Calculated properties

We ran r2SCAN on BaMgIn3 (space group I4mm) and found that its average Bader volume per Ba atom is 30.6 Å³, its average Bader volume per Mg atom is 9.8 Å³ and its average Bader volume per In atom is 36.0 Å³.
When potassium tungsten fluoride (K₂WF₇) (space group C2/c, no. 15) is calculated with r²SCAN+U, the average Bader volume per K atom is 19.7 Å³, the average Bader volume per W atom is 9.3 Å³ and the average Bader volume per F atom is 15.1 Å³.
We ran r²SCAN+rVV10 on intermetallic Sr₃AlBi₃ (space group Cmce, no. 64) and found that its average Bader volume per Sr atom is 22.3 Å³, its average Bader volume per Al atom is 12.6 Å³ and its average Bader volume per Bi atom is 57.1 Å³.
When intermetallic ScPt₄In₃ (space group I4/mmm, no. 139) is calculated with r2SCAN, the average Bader volume per Sc atom is 9.9 Å³, the average Bader volume per Pt atom is 21.6 Å³ and the average Bader volume per In atom is 14.9 Å³.
When Sc4Co2CuZn (space group R-3m) is calculated with r2SCAN, the average Bader volume per Sc atom is 11.4 Å³, the average Bader volume per Co atom is 22.4 Å³, the average Bader volume per Cu atom is 21.5 Å³ and the average Bader volume per Zn atom is 21.7 Å³.
We ran r2SCAN on Pb2HgNpO6 (space group R3) and found that its average Bader volume per Pb atom is 21.7 Å³, its average Bader volume per Hg atom is 18.0 Å³, its average Bader volume per Np atom is 14.0 Å³ and its average Bader volume per O atom is 13.7 Å³.
We ran r²SCAN+U+rVV10 on CoIrCl6 (space group P1) and found that its average Bader volume per Co atom is 10.3 Å³, its average Bader volume per Ir atom is 13.9 Å³ and its average Bader volume per Cl atom is 25.6 Å³.
When zirconium iron silicide (Zr₂FeSi₂) (space group Immm, no. 71) is calculated with r2SCAN, the average Bader volume per Zr atom is 14.7 Å³, the average Bader volume per Fe atom is 15.1 Å³ and the average Bader volume per Si atom is 18.5 Å³.
When barium chromium uranium sulfide (Ba₄Cr₂US₉) (space group P321, no. 150) is calculated with r²SCAN+rVV10, the average Bader volume per Ba atom is 25.9 Å³, the average Bader volume per Cr atom is 9.6 Å³, the average Bader volume per U atom is 21.4 Å³ and the average Bader volume per S atom is 27.8 Å³.
When Pd2RhSe4 (space group P-1) is calculated with r2SCAN, the average Bader volume per Pd atom is 16.9 Å³, the average Bader volume per Rh atom is 15.7 Å³ and the average Bader volume per Se atom is 21.6 Å³.
When yttrium scandium gold silicide (YScAu₂Si₂) (space group P3m1, no. 156) is calculated with r2SCAN, the average Bader volume per Y atom is 15.2 Å³, the average Bader volume per Sc atom is 10.9 Å³, the average Bader volume per Au atom is 25.6 Å³ and the average Bader volume per Si atom is 18.5 Å³.
When LaRu₂CP (space group Cmcm, no. 63) is calculated with r2SCAN, the average Bader volume per La atom is 18.8 Å³, the average Bader volume per Ru atom is 15.9 Å³, the average Bader volume per C atom is 11.5 Å³ and the average Bader volume per P atom is 16.0 Å³.
We ran r2SCAN on AgBSe2 (space group Cc) and found that its average Bader volume per Ag atom is 22.7 Å³, its average Bader volume per B atom is 9.1 Å³ and its average Bader volume per Se atom is 30.7 Å³.
We ran r2SCAN on Ta₄GeSi (space group P4/mcc, no. 124) and found that its average Bader volume per Ta atom is 16.3 Å³, its average Bader volume per Ge atom is 17.2 Å³ and its average Bader volume per Si atom is 15.8 Å³.
We ran r²SCAN+rVV10 on potassium actinium sulfide (KAcS₂) (space group R-3m, no. 166) and found that its average Bader volume per K atom is 21.8 Å³, its average Bader volume per Ac atom is 25.2 Å³ and its average Bader volume per S atom is 37.9 Å³.
We ran r2SCAN on intermetallic Ni₅Ir (space group P-62m, no. 189) and found that its average Bader volume per Ni atom is 10.3 Å³ and its average Bader volume per Ir atom is 16.0 Å³.
We ran r²SCAN+rVV10 on HgAsS₂Br (space group P2₁/m, no. 11) and found that its average Bader volume per Hg atom is 23.7 Å³, its average Bader volume per As atom is 20.6 Å³, its average Bader volume per S atom is 26.3 Å³ and its average Bader volume per Br atom is 34.2 Å³.
We ran r2SCAN on CuSc₂SeS₃ (space group R-3m, no. 166) and found that its average Bader volume per Cu atom is 14.1 Å³, its average Bader volume per Sc atom is 10.1 Å³, its average Bader volume per Se atom is 30.1 Å³ and its average Bader volume per S atom is 26.8 Å³.
When intermetallic YAg₃ (space group I4/mmm, no. 139) is calculated with r2SCAN, the average Bader volume per Y atom is 15.2 Å³ and the average Bader volume per Ag atom is 21.8 Å³.
We ran r²SCAN+U on LiFe(AsO₄)(CO₃) (space group P1, no. 1) and found that its average Bader volume per Li atom is 3.3 Å³, its average Bader volume per Fe atom is 7.5 Å³, its average Bader volume per C atom is 3.2 Å³, its average Bader volume per As atom is 7.7 Å³ and its average Bader volume per O atom is 16.3 Å³.
We ran r2SCAN on intermetallic NiAu₅ (space group Cmmm, no. 65) and found that its average Bader volume per Ni atom is 11.4 Å³ and its average Bader volume per Au atom is 17.4 Å³.
We ran r2SCAN on cerium neptunium nitride (CeNpN₃) (space group Pnma, no. 62) and found that its average Bader volume per Ce atom is 17.8 Å³, its average Bader volume per Np atom is 14.7 Å³ and its average Bader volume per N atom is 13.4 Å³.
We ran r2SCAN on CoPt6Ge (space group Fmmm) and found that its average Bader volume per Co atom is 9.8 Å³, its average Bader volume per Pt atom is 16.2 Å³ and its average Bader volume per Ge atom is 11.5 Å³.
When nickel rhodium silicide (Ni₃RhSi₂) (space group Pmc2₁, no. 26) is calculated with r2SCAN, the average Bader volume per Ni atom is 11.2 Å³, the average Bader volume per Rh atom is 15.2 Å³ and the average Bader volume per Si atom is 10.0 Å³.
We ran r2SCAN on intermetallic La₂Ni₃Rh (space group R-3m, no. 166) and found that its average Bader volume per La atom is 19.4 Å³, its average Bader volume per Ni atom is 14.5 Å³ and its average Bader volume per Rh atom is 18.7 Å³.
When intermetallic Pd₄Cu₃Au (space group Pmma, no. 51) is calculated with r2SCAN, the average Bader volume per Pd atom is 15.5 Å³, the average Bader volume per Cu atom is 11.3 Å³ and the average Bader volume per Au atom is 16.9 Å³.
When strontium lead selenide (SrPbSe₂) (space group P4/mmm, no. 123) is calculated with r²SCAN+rVV10, the average Bader volume per Sr atom is 19.3 Å³, the average Bader volume per Pb atom is 26.2 Å³ and the average Bader volume per Se atom is 36.6 Å³.
When intermetallic Sc₃Ag₄Ga₂ (space group C2/m, no. 12) is calculated with r2SCAN, the average Bader volume per Sc atom is 12.0 Å³, the average Bader volume per Ag atom is 23.0 Å³ and the average Bader volume per Ga atom is 19.9 Å³.
We ran r2SCAN on Cr₅Ge₃C (space group P6₃/mcm, no. 193) and found that its average Bader volume per Cr atom is 10.6 Å³, its average Bader volume per Ge atom is 18.1 Å³ and its average Bader volume per C atom is 9.9 Å³.
When francium plutonium fluoride (Fr₃PuF₇) (space group Cm, no. 8) is calculated with r²SCAN+U, the average Bader volume per Fr atom is 41.4 Å³, the average Bader volume per Pu atom is 15.8 Å³ and the average Bader volume per F atom is 17.3 Å³.
We ran r2SCAN on Zr6SnSb2 (space group P-62m) and found that its average Bader volume per Zr atom is 18.8 Å³, its average Bader volume per Sn atom is 29.3 Å³ and its average Bader volume per Sb atom is 32.3 Å³.
We ran r²SCAN+rVV10 on TeF4 (space group P212121) and found that its average Bader volume per Te atom is 15.0 Å³ and its average Bader volume per F atom is 13.9 Å³.